DFT results

Mo2GaC MAX phase, ε_biax = -1% in the (0001) plane by PBEsol -> lowest optical phonon at the zone centre (negative if imaginary) 79.71 cm⁻¹
Ca2Ta2O7 in Fd-3m, at 5 GPa by r2SCAN -> lowest optical phonon at the zone centre (negative if imaginary) 56.14 cm⁻¹, mean electronic relative permittivity 4.490, long-wavelength refractive index (mean over directions) 2.119, birefringence (extraordinary less ordinary index) 0.000
Ni2Cl5F3 in Cm, monoclinic, lattice fixed to that of Pd2Cl5F3 by PBEsol -> lowest optical phonon at the zone centre (negative if imaginary) 31.58 cm⁻¹
sulphuric acid (H2SO4) in C2/c, monoclinic, at p = 3 GPa by r²SCAN+D3(BJ) -> lowest optical phonon at the zone centre (negative if imaginary) 55.63 cm⁻¹
Pb2CdSnS4 in R-3m, rhombohedral by LDA -> lowest optical phonon at the zone centre (negative if imaginary) 44.37 cm⁻¹
VW2B2 in P4/mbm, tetragonal by PBEsol -> lowest optical phonon at the zone centre (negative if imaginary) 117.7 cm⁻¹, resistivity from phonons at 300 K (in the basal plane) 16.19 μΩ cm, resistivity from phonons at 300 K (along c) 36.21 μΩ cm, electron-phonon coupling constant λ 0.417, electrons' mean free path at 300 K 5.990 nm
K2SeCl4 in I4/mmm, tetragonal, lattice fixed to that of K2TeCl4 by PBE0 -> lowest optical phonon at the zone centre (negative if imaginary) 51.21 cm⁻¹
YNiB2 in Amm2, +2.25% uniaxial strain along [100], other dimensions held by CHGNet 0.3.0 (machine-learned potential) -> lowest optical phonon at the zone centre (negative if imaginary) 108.1 cm⁻¹
RbLiSe in P4/nmm, tetragonal, ε_[100] = -2.4%, uniaxial by PBEsol -> lowest optical phonon at the zone centre (negative if imaginary) 68.36 cm⁻¹, mean electronic relative permittivity 4.229, long-wavelength refractive index (mean over directions) 2.057
CsAcF4 in P4/mmm, tetragonal by PBEsol -> lowest optical phonon at the zone centre (negative if imaginary) 62.97 cm⁻¹, mean electronic relative permittivity 2.400, long-wavelength refractive index (mean over directions) 1.549, birefringence (extraordinary less ordinary index) -0.011
Sr2AgO2Br in R-3m by PET-MAD-S 1.6 (machine-learned potential) -> lowest optical phonon at the zone centre (negative if imaginary) 54.07 cm⁻¹, mean lattice thermal conductivity at 300 K 4.487 W/(m K), lattice thermal conductivity across the c axis at 300 K 4.733 W/(m K), lattice thermal conductivity along the c axis at 300 K 3.994 W/(m K), mean lattice thermal conductivity at 300 K with a single isotope of each element 4.532 W/(m K)
Ta2CSe2 in R-3m, rhombohedral by rVV10 -> lowest optical phonon at the zone centre (negative if imaginary) 96.18 cm⁻¹